When rubidium cadmium bromide (Pnma) is calculated with r²SCAN+rVV10, the rms atomic displacement of rubidium per Cartesian direction at 0 K is 0.056 Å, the rms atomic displacement of cadmium per Cartesian direction at 0 K is 0.047 Å and the rms atomic displacement of bromine per Cartesian direction at 0 K is 0.052 Å.
We ran r2SCAN meta-GGA on C4FeY3 (Immm) and found that its orbital-resolved DOS at E_F for Y 4d (eV⁻¹ per Y atom) is 0.33, its orbital-resolved DOS at E_F for Fe 3d (eV⁻¹ per Fe atom) is 0.68 and its orbital-resolved DOS at E_F for C 2p (eV⁻¹ per C atom) is 0.11.
When NiPtSn2Zr2 (Pm) is calculated with r²SCAN shifted to the HSE06 gap, the refractive index in the long-wavelength limit is 4.17, the ion-clamped dielectric constant is 17.4, the real refractive index (589 nm) is 5.09, the optical birefringence (λ → ∞) is 0.034, the Δn(589 nm) is 0.130 and the lowest photon energy with direct absorption coefficient α_dir ≥ 1 μm⁻¹ is 1.39 eV.
When CuHgScTe3 (Cm) is calculated with PBEsol+U (remark: doubtful), the direction-averaged hole mass m_h (harmonic mean) is 0.363 m₀.